First-principles data

We ran r2SCAN+rVV10 on amorphous Al39Zr39Ga17Ti5 oxide (remark: a learned potential made the glass) and found that its S_vib at T = 300 K is 2.01 k_B per atom and its zero-point energy is 77.3 meV per atom.

When lead tin telluride (Pb7SnTe8) (Fm-3m) is calculated with r2SCAN+rVV10, the C_v(50 K) is 285 J/(mol K), the C_v(100 K) is 363 J/(mol K), the C_v(200 K) is 390 J/(mol K), the C_v(298 K) is 395 J/(mol K), the C_v(600 K) is 398 J/(mol K) and the C_v(1000 K) is 398 J/(mol K).

We ran r2SCAN, harmonic on CsPaO3 (Pm-3m) and found that its first phonon band gap edge ratio from r2SCAN (upper/lower, 1 when there is no gap) is 1.74, its ZPVE (r²SCAN) is 43.2 meV per atom, its vib. entropy (298 K, r2SCAN) is 140.5 J/(mol K) and its r2SCAN phonon frequency for octahedral tilting (imaginary values given as negative) is 180 cm⁻¹.

When the (110) surface of TaRuFeAl (F-43m) (4.2 Å film) is calculated with PBEsol+DMFT, the linear specific heat coefficient γ is 23.548 mJ/(mol K²).

We ran r2SCAN on intermetallic CaNi2Al9 (I41/amd) and found that its energy above the convex hull is 33 meV per atom, its cohesive energy E_c is 3.98 eV atom⁻¹, its N(E_F) is 0.32 per eV per atom, its band-structure Sommerfeld coefficient γ_band is 9.0 mJ/(mol K²) and its D_calc is 3.47 g/cm^3.

When intermetallic HfPdPtGa (F-43m) is calculated with r2SCAN, the energy above the convex hull is 100 meV per atom, the cohesive energy E_c is 5.61 eV atom⁻¹, the N(E_F) is 0.47 per eV per atom, the band-structure Sommerfeld coefficient γ_band is 4.44 mJ/(mol K²), the D_calc is 13.96 g/cm^3 and the heat of formation with spin-orbit effects included is -0.854 eV atom⁻¹.

When gadolinium copper oxide (Gd2CuO4) (I4/mmm) (-1.6% [100] uniaxial strain) is calculated with PBEsol+DMFT, the linear specific heat coefficient γ is 3.465 mJ/(mol K²).

When CaNiGeN (P4/nmm) is calculated with r2SCAN, the energy above the convex hull is 0.0 meV per atom, the cohesive energy E_c is 4.59 eV atom⁻¹, the N(E_F) is 0.26 per eV per atom, the band-structure Sommerfeld coefficient γ_band is 2.40 mJ/(mol K²) and the D_calc is 5.23 g/cm^3.

When Y2ZrZn3 (P-3m1) is calculated with r2SCAN, the energy above the convex hull is 49 meV per atom, the cohesive energy E_c is 3.37 eV atom⁻¹, the N(E_F) is 0.53 per eV per atom, the band-structure Sommerfeld coefficient γ_band is 7.56 mJ/(mol K²) and the D_calc is 6.09 g/cm^3.

When copper manganese indium selenide (CuMnInSe3) (P-4) is calculated with a learned potential, harmonic, on a structure that the potential relaxed and DFT didn't, the upper edge divided by lower edge of the lowest-frequency gap in the phonon spectrum computed with a machine-learning force field (1 without a gap) is 1.06, the zero-point energy from a machine-learned potential is 27.0 meV per atom and the S_vib (298 K, MLIP) is 231.6 J/(mol K).

When lithium copper oxide (Li2CuO2) (Immm) is calculated with r2SCAN, the vibrational entropy at 50 K is 3.0 J/(mol K), the vibrational entropy at 100 K is 13.5 J/(mol K), the vibrational entropy at 200 K is 45.5 J/(mol K), the vibrational entropy at 298 K is 77.5 J/(mol K), the vibrational entropy at 600 K is 151.0 J/(mol K) and the vibrational entropy at 1000 K is 211.5 J/(mol K).

We ran r2SCAN on intermetallic ScHf3Fe8 (R3m) and found that its energy above the convex hull is 0.0 meV per atom, its cohesive energy E_c is 5.28 eV atom⁻¹, its N(E_F) is 0.50 per eV per atom, its band-structure Sommerfeld coefficient γ_band is 14.2 mJ/(mol K²), its D_calc is 9.81 g/cm^3 and its heat of formation with spin-orbit effects included is -0.243 eV atom⁻¹.

We ran r2SCAN+rVV10 on CaSn2O3 (Pnma) and found that its C_v(50 K) is 29.4 J/(mol K), its C_v(100 K) is 64.2 J/(mol K), its C_v(200 K) is 106.8 J/(mol K), its C_v(298 K) is 126.0 J/(mol K), its C_v(600 K) is 142.8 J/(mol K) and its C_v(1000 K) is 147.0 J/(mol K).

We ran a learned potential, harmonic, at constant volume, on a structure that the potential relaxed and DFT didn't on LiCaPbInSe4 (Imma) and found that its lattice specific heat C_v at 298 K (harmonic phonons, ML potential) is 192.0 J/(mol K).

We ran r2SCAN on Cu9Al4 with 6/16 substitution of Al atoms by Sn (remark: it fails the test of stability) and found that its excess volume relative to the pure elements is -6.33 %, its formation energy relative to the pure elements is -0.1139 eV/atom and its signed distance to the convex hull of competing phases (negative if stable) is 0.0534 eV/atom.

We ran PBEsol+DMFT on intermetallic Ru2RhNi2Ga5 (R-3m) (-1% [0001] uniaxial strain) and found that its linear specific heat coefficient γ is 10.07 mJ/(mol K²).

When Zr2VN3 (Amm2) (on the lattice of Nb2VN3) is calculated with PBEsol+DMFT, the linear specific heat coefficient γ is 8.604 mJ/(mol K²).

We ran PBEsol on barium magnesium arsenide (BaMg2As2) (I4/mmm) and found that its softest optical mode frequency at q = 0 (negative if unstable) is 57.23 cm⁻¹, its mean coefficient of linear thermal expansion at T = 300 K is 17.43 ppm/K, its in-plane (⊥ c) coefficient of linear thermal expansion at 300 K is 15.82 ppm/K, its CTE ∥ c at 300 K is 20.63 ppm/K, its Grüneisen coefficient at a temperature of 300 K is 1.488 and its Cp (300 K) is 119.70 J/(mol K).

We ran r2SCAN on non-crystalline Ca59Mg16P5Zr20 (remark: a learned potential made the glass; the alloy has partly unmixed) and found that its N(E_F) is 0.99 per eV per atom and its unrenormalised electronic heat capacity coefficient is 2.8 ×10⁻⁴ k_B/K per atom.

When cobalt nickel zinc silicide (CoNi4Zn2Si8) (I-4m2) (temperature: 300) is calculated with self-consistent phonons (a learned potential corrected by r2SCAN, on DFT's structure as the potential relaxed it when warm), the vibrational entropy at 300 K by SCPH in a potential corrected to r2SCAN is 350 J/(mol K), the temperature above which the structure is dynamically stable by SCPH with a machine-learning potential corrected to r2SCAN is 0.0 K and the SCPH anharmonicity σ at T = 300 K excluding zero-point fluctuations (interatomic potential corrected to the r2SCAN level) is 0.19.

We ran PBEsol+DMFT on TaWNb2P4 (Fmm2) (on the lattice of TaWMo2P4) and found that its linear specific heat coefficient γ is 6.392 mJ/(mol K²).

We ran r2SCAN on intermetallic Ti5Mn (P4/mmm) and found that its energy above the convex hull is 62 meV per atom, its cohesive energy E_c is 4.42 eV atom⁻¹, its N(E_F) is 1.00 per eV per atom, its band-structure Sommerfeld coefficient γ_band is 14.10 mJ/(mol K²) and its D_calc is 5.07 g/cm^3.

When intermetallic CoNi (P-6m2) is calculated with PBEsol+DMFT, the linear specific heat coefficient γ is 37.12 mJ/(mol K²).

When palladium nickel indium antimonide (PdNi2InSb) (P3m1) (ε_biax = +3% in the (0001) plane) is calculated with PBEsol+DMFT, the linear specific heat coefficient γ is 8.565 mJ/(mol K²).